TaTiCN [R3m] by PET-OMat-S (machine-learned potential) => cell volume (hexagonal axes, Z = 3) 126.5 Å³, volume per atom 10.54 Å³
ordered In0.5Ga0.5S0.75Se0.25 [P3m1] by PBE+D3(BJ) => cell volume (8 atoms) 196.2 Å³, volume per atom 24.52 Å³